According to r2SCANh, rhombohedral TiBaO3 has a unit cell volume (hexagonal axes, Z = 3) of 193.9 Å³.
According to r2SCAN+U, Ti2Ni3Li5O10 [P-1] has a cell volume V of 176.2 Å³ and a number of atoms in the cell of 20.